Calculated properties

Ca4SiGeO8 (space group Cmmm) by r2SCAN => unit cell volume (28 atoms) 312.3 Å³, volume per atom 11.15 Å³
CBrN (space group R3m) by LDA => unit cell volume (hexagonal axes) 171.8 Å³, number of atoms in the cell 9, volume per atom 19.09 Å³
BiIn$_2$ (space group P6$_3$/mmc, No. 194) by PBEsol => unit cell volume (Z = 2) 167.0 Å³, volume per atom 27.83 Å³
MoHfTi$_2$C$_4$ (space group C2/m, No. 12) by PBEsol => unit cell volume 167.6 Å³, number of atoms in the cell 16
MgSe (space group P6$_3$/m, No. 176) by r²SCAN+rVV10 => unit cell volume (12 atoms) 376.3 Å³
LaHTeS (space group Pm, No. 6) by HSE06 => unit-cell volume 212.6 Å³, number of formula units Z 2
TaYN$_2$O (space group Pmc2$_1$, No. 26) by PBEsol => cell volume V (Z = 2) 128.5 Å³
B$_2$NSb (space group P$\bar{6}$m2, No. 187) by vdW-DF2 (remark: doubtful: it relaxed to a cell whose proportions differ from the given one's by over 8%) => conventional cell volume 75.21 Å³, number of atoms in the cell 4
RbCsS$_2$ (space group Pmc2$_1$, No. 26) by PBEsol => unit cell volume 250.8 Å³, number of formula units Z 2
AlGaY$_2$N$_4$ (space group C2/m, No. 12) by PET-OMat-S+D3(BJ) (machine-learned potential) => cell volume V (16 atoms) 185.3 Å³
La3Tl (space group Pm-3m) by HISS => conventional cell volume (Z = 1) 133.9 Å³
KFrPo$_4$ (space group P4/mmm, No. 123) by r²SCAN+rVV10 => volume of the conventional unit cell 268.7 Å³, number of formula units Z 1, volume per atom 44.79 Å³
Hf$_2$Ca$_3$Ge (space group P2$_1$/m, No. 11) by r2SCAN => conventional cell volume (Z = 12) 2173 Å³, volume per atom 30.18 Å³
Al$_2$V$_3$ (space group C2/c, No. 15) by r2SCAN => cell volume 279.0 Å³, number of formula units Z 4
Mo$_2$VN$_4$ (space group P2$_1$2$_1$2, No. 18) by r2SCAN => unit cell volume (14 atoms) 145.7 Å³, volume per atom 10.41 Å³
lautite (CuAsS) (space group Pnma, No. 62) by HSE06+D3 => unit cell volume 224.4 Å³, number of formula units Z 4
Ga$_2$In$_4$P$_3$Sb$_2$As (space group Cm, No. 8) by PET-OMAD-S (machine-learned potential) => conventional cell volume 638.9 Å³, number of formula units Z 2
Hg$_7$Se$_5$Te$_2$ (space group R3m, No. 160) by Stillinger-Weber (force field) => cell volume (hexagonal axes) 1246 Å³, number of formula units Z 3
Ta$_4$SnC$_3$Ge$_2$ (space group P3m1, No. 156) by PET-MAD-S 1.6 (machine-learned potential) (remark: doubtful: it relaxed to a cell whose proportions differ from the given one's by over 8%) => conventional cell volume 173.0 Å³, number of formula units Z 1, volume per atom 17.30 Å³
Sn$_4$Co$_3$ (space group R$\bar{3}$m, No. 166) by r2SCAN => unit cell volume (hexagonal axes, 21 atoms) 356.6 Å³, volume per atom 16.98 Å³
marcasite-type RuP$_2$ by r2SCAN => unit-cell volume (Z = 2) 87.48 Å³
trigonal Hg4SSeTe2 (space group P3m1, No. 156) by OFR2 => cell volume V 248.0 Å³, number of atoms in the cell 8, volume per atom 30.99 Å³
Au3Zn (space group P4/mmm) by PBEsol => volume of the conventional unit cell (4 atoms) 64.58 Å³, volume per atom 16.14 Å³
Ag$_2$Cs$_3$F$_9$ (space group P$\bar{3}$m1, No. 164) by r2SCAN => volume of the conventional unit cell 268.2 Å³, number of atoms in the cell 14
Hf$_2$SrBaO$_6$ (space group Pmn2$_1$, No. 31) by r2SCAN => unit-cell volume 283.0 Å³, number of atoms in the cell 20
CaKCl$_3$ (space group Pm$\bar{3}$m, No. 221) by optB88-vdW => conventional cell volume (Z = 1) 152.4 Å³
Heusler AlRu$_2$Ti (space group Fm$\bar{3}$m, No. 225) by PBEsol => volume of the unit cell 218.6 Å³, number of formula units Z 4, volume per atom 13.66 Å³
CoCuAl2 (space group Imm2) by r2SCAN => conventional cell volume (Z = 2) 97.42 Å³, volume per atom 12.18 Å³
hcp Tc (space group P6$_3$/mmc, No. 194) by rVV10 => cell volume 29.64 Å³, number of atoms in the cell 2, volume per atom 14.82 Å³
Sn2AsP (space group P4/mmm) by r2SCAN => unit cell volume (4 atoms) 90.45 Å³, volume per atom 22.61 Å³
Ga$_2$Tl$_2$SeTe$_3$ (space group Fmm2, No. 42) by PBEsol => conventional cell volume 935.5 Å³, number of atoms in the cell 32, volume per atom 29.23 Å³
Bi$_2$Ag$_3$Rb$_3$ (space group P$\bar{6}$m2, No. 187) by LDA => cell volume V 251.3 Å³, number of atoms in the cell 8